Calculated properties

According to DFT (r2SCAN), Ag2 Ba3 Sr1 in #12 has an energy of cohesion of 2.45 eV atom⁻¹ and a volumetric mass density of 4.31 g/cm3.
At the DFT (r2SCAN) level, Ac1 O6 Rh1 Sb1 in #163 shows an energy of cohesion of 5.18 eV atom⁻¹, a volumetric mass density of 7.01 g/cm3 and a SOC-corrected formation energy of -2.002 eV atom⁻¹.
At the r2SCAN+rVV10 level, In3 Np2 Te6 Y1 in #12 shows an energy of cohesion of 4.09 eV atom⁻¹, a volumetric mass density of 6.74 g/cm3 and a SOC-corrected formation energy of -0.950 eV atom⁻¹.
At the DFT (r2SCAN) level, Ni1 Pd6 Zn1 in #123 shows an energy of cohesion of 3.99 eV atom⁻¹ and a volumetric mass density of 11.09 g/cm3.
At the DFT (r2SCAN) level, lacunar spinel GaMo4Se8 shows an energy of cohesion of 4.21 eV atom⁻¹ and a volumetric mass density of 6.69 g/cm3.